Computed values

Within HSE06, a F atom occupying an O lattice site paired with an O-site vacancy in monoclinic HfO2 is found to have a transition level above valence band (0/-1) of 5.37 eV, a transition level below conduction band (0/-1) of 0.32 eV, a transition level above valence band (-1/-2) of 5.59 eV and a transition level below conduction band (-1/-2) of 0.10 eV.

Ti5Nb2Pd (I4/mmm, #139) was studied in r2SCAN, where its states at the Fermi level per eV per atom of its element (Ti 3d) equals 1.23, its states at the Fermi level per eV per atom of its element (Nb 4d) equals 1.19 and its states at the Fermi level per eV per atom of its element (Pd 4d) equals 0.17.